Calculated properties

| formula | symmetry | functional | result |
|---|---|---|---|
| Ca2MgAg3Zn4 | P-4m2 | DFT-r2SCAN | states at the Fermi level per eV per atom of its element (Ca 3d) 0.76; states at the Fermi level per eV per atom of its element (Ag 4d) 0.041; states at the Fermi level per eV per atom of its element (Zn 3d) 0.005 |
| Ba1 Pd1 Sr1 Zn1 | R3m | r2SCAN+rVV10 | states at the Fermi level per eV per atom of its element (Ba 5d) 0.64; states at the Fermi level per eV per atom of its element (Sr 4d) 0.55; states at the Fermi level per eV per atom of its element (Pd 4d) 0.10; states at the Fermi level per eV per atom of its element (Zn 3d) 0.005 |
| TiPdSb | P-62m | DFT-r2SCAN | states at the Fermi level per eV per atom of its element (Ti 3d) 0.30; states at the Fermi level per eV per atom of its element (Pd 4d) 0.026; states at the Fermi level per eV per atom of its element (Sb 5s) 0.002; states at the Fermi level per eV per atom of its element (Sb 5p) 0.022 |
| Cu1 Pt1 Rh1 Zn1 | F-43m | DFT-r2SCAN | states at the Fermi level per eV per atom of its element (Rh 4d) 1.48; states at the Fermi level per eV per atom of its element (Pt 5d) 0.58; states at the Fermi level per eV per atom of its element (Cu 3d) 0.48; states at the Fermi level per eV per atom of its element (Zn 3d) 0.017 |
| Ag5 Cl8 Mn1 | I-4 | r2SCAN+U+rVV10 | states at the Fermi level per eV per atom of its element (Ag 4d) 0.67; states at the Fermi level per eV per atom of its element (Mn 3d) 0.016; states at the Fermi level per eV per atom of its element (Cl 3p) 0.49 |
| Sr1 Y1 Zn2 | P4/mmm | DFT-r2SCAN | states at the Fermi level per eV per atom of its element (Sr 4d) 0.66; states at the Fermi level per eV per atom of its element (Y 4d) 1.15; states at the Fermi level per eV per atom of its element (Zn 3d) 0.010 |
| BaMgGaSn2 | I-4m2 | DFT-r2SCAN | states at the Fermi level per eV per atom of its element (Ba 5d) 0.48; states at the Fermi level per eV per atom of its element (Ga 4s) 0.17; states at the Fermi level per eV per atom of its element (Ga 4p) 0.41; states at the Fermi level per eV per atom of its element (Sn 5s) 0.12; states at the Fermi level per eV per atom of its element (Sn 5p) 0.50 |
| Co1 O6 Pt2 | P-31m | r2SCAN+U | states at the Fermi level per eV per atom of its element (Co 3d) 0.20; states at the Fermi level per eV per atom of its element (Pt 5d) 0.21; states at the Fermi level per eV per atom of its element (O 2p) 0.17 |
| cobalt disulphide | C2/m | DFT-r2SCAN | states at the Fermi level per eV per atom of its element (Co 3d) 0.29; states at the Fermi level per eV per atom of its element (S 3p) 0.13 |
| Ni1 Pt4 Zn5 | P4/mmm | DFT-r2SCAN | states at the Fermi level per eV per atom of its element (Ni 3d) 0.39; states at the Fermi level per eV per atom of its element (Pt 5d) 0.18; states at the Fermi level per eV per atom of its element (Zn 3d) 0.008 |
| Cu1 Sb1 Y2 | Amm2 | DFT-r2SCAN | states at the Fermi level per eV per atom of its element (Y 4d) 0.72; states at the Fermi level per eV per atom of its element (Cu 3d) 0.090; states at the Fermi level per eV per atom of its element (Sb 5s) 0.005; states at the Fermi level per eV per atom of its element (Sb 5p) 0.073 |
| Al1 Cu4 La2 Zn3 | P-4m2 | DFT-r2SCAN | states at the Fermi level per eV per atom of its element (La 5d) 1.39; states at the Fermi level per eV per atom of its element (La 4f) 0.091; states at the Fermi level per eV per atom of its element (Cu 3d) 0.10; states at the Fermi level per eV per atom of its element (Zn 3d) 0.011; states at the Fermi level per eV per atom of its element (Al 3p) 0.60 |
| Ba2 Ir4 Mg1 Si4 | Cmcm | DFT-r2SCAN | states at the Fermi level per eV per atom of its element (Ba 5d) 0.51; states at the Fermi level per eV per atom of its element (Ir 5d) 0.40; states at the Fermi level per eV per atom of its element (Si 3p) 0.32 |
| Ag5 Cu1 | Cm | DFT-r2SCAN | states at the Fermi level per eV per atom of its element (Cu 3d) 0.078; states at the Fermi level per eV per atom of its element (Ag 4d) 0.037 |
| tungsten telluride | C2/m | r2SCAN+rVV10 | states at the Fermi level per eV per atom of its element (W 5d) 0.19; states at the Fermi level per eV per atom of its element (Te 5s) 0.001; states at the Fermi level per eV per atom of its element (Te 5p) 0.12 |
| Co2 Ho1 In1 | Pmma | DFT-r2SCAN | states at the Fermi level per eV per atom of its element (Ho 5d) 0.52; states at the Fermi level per eV per atom of its element (Co 3d) 0.61; states at the Fermi level per eV per atom of its element (In 5s) 0.021; states at the Fermi level per eV per atom of its element (In 5p) 0.22 |
| Ir1 Sn1 Zr1 | P-62m | DFT-r2SCAN | states at the Fermi level per eV per atom of its element (Zr 4d) 0.18; states at the Fermi level per eV per atom of its element (Ir 5d) 0.12; states at the Fermi level per eV per atom of its element (Sn 5s) 0.005; states at the Fermi level per eV per atom of its element (Sn 5p) 0.055 |
| La3Y3Si4 | Amm2 | DFT-r2SCAN | states at the Fermi level per eV per atom of its element (La 5d) 1.00; states at the Fermi level per eV per atom of its element (La 4f) 0.082; states at the Fermi level per eV per atom of its element (Y 4d) 0.77; states at the Fermi level per eV per atom of its element (Si 3p) 0.20 |
| Cu1 Pt1 Zr4 | Cmmm | DFT-r2SCAN | states at the Fermi level per eV per atom of its element (Zr 4d) 0.75; states at the Fermi level per eV per atom of its element (Pt 5d) 0.53; states at the Fermi level per eV per atom of its element (Cu 3d) 0.12 |
| Cu1 Ge6 Y2 | Amm2 | DFT-r2SCAN | states at the Fermi level per eV per atom of its element (Y 4d) 0.30; states at the Fermi level per eV per atom of its element (Cu 3d) 0.067; states at the Fermi level per eV per atom of its element (Ge 4s) 0.024; states at the Fermi level per eV per atom of its element (Ge 4p) 0.17 |
| Ti6CoNi5 | C2/m | DFT-r2SCAN | states at the Fermi level per eV per atom of its element (Ti 3d) 0.78; states at the Fermi level per eV per atom of its element (Co 3d) 0.36; states at the Fermi level per eV per atom of its element (Ni 3d) 0.48 |
| B1 Ir2 Zn1 | Cmcm | DFT-r2SCAN | states at the Fermi level per eV per atom of its element (Ir 5d) 0.47; states at the Fermi level per eV per atom of its element (Zn 3d) 0.017; states at the Fermi level per eV per atom of its element (B 2p) 0.099 |
| Cu6 Sn1 Zn2 | C2/m | DFT-r2SCAN | states at the Fermi level per eV per atom of its element (Cu 3d) 0.076; states at the Fermi level per eV per atom of its element (Zn 3d) 0.008; states at the Fermi level per eV per atom of its element (Sn 5s) 0.056; states at the Fermi level per eV per atom of its element (Sn 5p) 0.41 |
| Au1 Ga2 La1 Pd1 | P4/nmm | DFT-r2SCAN | states at the Fermi level per eV per atom of its element (La 5d) 0.84; states at the Fermi level per eV per atom of its element (La 4f) 0.079; states at the Fermi level per eV per atom of its element (Pd 4d) 0.28; states at the Fermi level per eV per atom of its element (Au 5d) 0.091; states at the Fermi level per eV per atom of its element (Ga 4s) 0.048; states at the Fermi level per eV per atom of its element (Ga 4p) 0.50 |
| K1 O10 V4 | Cmcm | r2SCAN+U | states at the Fermi level per eV per atom of its element (V 3d) 0.44; states at the Fermi level per eV per atom of its element (O 2p) 0.027 |
| Ag4 Au2 Ba3 | C2/m | DFT-r2SCAN | states at the Fermi level per eV per atom of its element (Ba 5d) 0.45; states at the Fermi level per eV per atom of its element (Ag 4d) 0.021; states at the Fermi level per eV per atom of its element (Au 5d) 0.032 |
| Cu1 Pd2 Y3 | P21/m | DFT-r2SCAN | states at the Fermi level per eV per atom of its element (Y 4d) 0.96; states at the Fermi level per eV per atom of its element (Pd 4d) 0.12; states at the Fermi level per eV per atom of its element (Cu 3d) 0.066 |
| B2 In1 Rh5 Sr2 | P4/mbm | DFT-r2SCAN | states at the Fermi level per eV per atom of its element (Sr 4d) 0.16; states at the Fermi level per eV per atom of its element (Rh 4d) 0.42; states at the Fermi level per eV per atom of its element (In 5s) 0.012; states at the Fermi level per eV per atom of its element (In 5p) 0.36; states at the Fermi level per eV per atom of its element (B 2p) 0.21 |
| HfIn | P2/m | DFT-r2SCAN | states at the Fermi level per eV per atom of its element (Hf 5d) 1.10; states at the Fermi level per eV per atom of its element (In 5s) 0.018; states at the Fermi level per eV per atom of its element (In 5p) 0.21 |
| L10 CrPt | P4/mmm | DFT-r2SCAN | states at the Fermi level per eV per atom of its element (Cr 3d) 0.59; states at the Fermi level per eV per atom of its element (Pt 5d) 0.37 |
| Au2 In2 Mg5 Pd1 | P4/mbm | DFT-r2SCAN | states at the Fermi level per eV per atom of its element (Pd 4d) 0.099; states at the Fermi level per eV per atom of its element (Au 5d) 0.042; states at the Fermi level per eV per atom of its element (In 5s) 0.078; states at the Fermi level per eV per atom of its element (In 5p) 0.48 |
| La1 Ru1 Zn3 | P21/m | DFT-r2SCAN | states at the Fermi level per eV per atom of its element (La 5d) 0.47; states at the Fermi level per eV per atom of its element (La 4f) 0.094; states at the Fermi level per eV per atom of its element (Ru 4d) 0.85; states at the Fermi level per eV per atom of its element (Zn 3d) 0.009 |